Formula  Symmetry  Theory  Result
Br₇Cu₂Fr₃  I4/mmm  r2SCAN+rVV10  bare intraband plasma frequency ħω_p 2.02 eV; minimum unscreened plasma energy over polarizations 0.18 eV; first (lowest) plasmon energy 1.34 eV; width of the transparent window on the high-energy side of the plasmon 0.00 eV; absorptance averaged over the solar spectrum in the opaque limit 76 %; luminous transmittance T_lum for a 10 nm thin film 97 %
Al₅BaCu₂  Immm  r2SCAN  bare intraband plasma frequency ħω_p 4.71 eV; minimum unscreened plasma energy over polarizations 4.04 eV; first (lowest) plasmon energy 12.62 eV; absorptance averaged over the solar spectrum in the opaque limit 40 %; luminous transmittance T_lum for a 10 nm thin film 13 %; spectral width of the hyperbolic regime 0.16 eV